Calculated properties

HoPd3S4 (space group #223) | r2SCAN | states at the Fermi level 0.42 per eV per atom